## BiYCl6 (P-6)
r2SCAN+D4 results
net magnetic moment: 0.00 μB/formula unit